First-principles data

| formula | space group | functional | result |
|---|---|---|---|
| KNd2NbO6 | C2/m | r2SCAN+rVV10 | cell volume V (Z = 4) 598.8 Å³ |
| CoMnP | Pnma | PBE | cell volume V 135.2 Å³; number of formula units Z 4; volume per atom 11.27 Å³ |
| RuVO4 | Cmmm | PBEsol | cell volume V (12 atoms) 118.6 Å³; volume per atom 9.887 Å³ |
| Pd3Sn | Pmmn | PBEsol | cell volume V 125.4 Å³; number of atoms in the cell 8; volume per atom 15.67 Å³ |
| Al3N2As | P3m1 | HSE06 | cell volume V 82.25 Å³; number of atoms in the cell 6 |
| RbAgYCl6 | C2 | r2SCAN+rVV10 | cell volume V (18 atoms) 562.0 Å³ |
| IrRh3P8 | P1 | SevenNet-l3i5 (machine-learned potential) | cell volume V 184.5 Å³; number of formula units Z 1 |
| Ag2RhSiSe5 | C2/m | r2SCAN+rVV10 | cell volume V 1707 Å³; number of formula units Z 8 |
| LuTiVB6 | P-6m2 | r²SCAN | cell volume V (Z = 1) 81.36 Å³; volume per atom 9.040 Å³ |
| Ti2CuIn | P4/mmm | r²SCAN | cell volume V 66.73 Å³; number of formula units Z 1 |
| Sn6Si5Ge | Cm | GFN1-xTB (tight binding) | cell volume V 653.3 Å³; number of formula units Z 2 |
| SrBiCuS2Te | Cmcm | PET-MAD-S 1.6 (machine-learned potential) | cell volume V 641.2 Å³; number of atoms in the cell 24; volume per atom 26.72 Å³ |
| Au2PdCuIn2 | P-4m2 | r2SCAN+SOC | cell volume V (6 atoms) 119.9 Å³; volume per atom 19.98 Å³ |
| tetragonal tungsten disilicide | I4/mmm | PBE | cell volume V (Z = 2) 82.02 Å³ |
| CoNiCu | Imm2 | PBE | cell volume V 67.29 Å³; number of formula units Z 2 |
| YNbN2 | P-6m2 | r²SCAN | cell volume V 197.1 Å³; number of formula units Z 4 |